DFT results

crystal; space group; method; result
Y2VPt9; P4/mmm; r²SCAN; "d ln M/d ln V 2.45; bulk modulus B 203 GPa"
alpha-ruthenium tetraphosphide; P21/c; G0W0 from r²SCAN, with spin-orbit coupling where it matters, at 300 K; hole DOS effective mass (G0W0) 2.35 m_0